Simulation summary

GW (G0W0@HSE06) run on BaSiP2O8 (#12) finished: calculated smallest direct gap = 8.726 eV
DSH run on NaLiAg2HfS4 (P-42m), +2% biaxial strain in the (001) plane, other dimensions held finished: calculated smallest direct gap = 4.807 eV
DFT-PBEsol run on MgSnF6 (#225) finished: calculated smallest direct gap = 5.003 eV
HSE06+D3(BJ) run on Mo3S4Se2 (#156) finished: calculated smallest direct gap = 1.283 eV
rVV10 run on C5H5Br2N (#29), under 1.5 GPa finished: calculated smallest direct gap = 2.218 eV
HSE12 run on Mg2Hg2SSe3 (#156), at the lattice parameters of Mg2Cd2SSe3 finished: calculated smallest direct gap = 1.295 eV
DFT-PBEsol run on MgZn4Te5 (#119) finished: calculated smallest direct gap = 1.358 eV
AM05 run on SnSi7 (Pmm2), at 1.5 GPa finished: calculated smallest direct gap = 0.293 eV
DFT-r2SCAN run on BeSe (#129) finished: calculated smallest direct gap = 3.251 eV; vs observed: BeSe (zincblende, F-43m): smallest direct gap 5.5 eV (direct gap at zone centre)
rMGGAC run on Mg3Zn3S2Se4 (#156) finished: calculated smallest direct gap = 3.131 eV
DD-RSH-CAM run on B3PAsSb (#8), +1.6% strain applied along the [100] axis finished: calculated smallest direct gap = 1.532 eV
DFT-PBEsol run on AlP (#136), (100) biaxial strain, ε = -3% finished: calculated smallest direct gap = 2.071 eV; vs observed: unstrained AlP (cubic, F-43m): smallest direct gap 3.6 eV (4.2 K, at Γ point)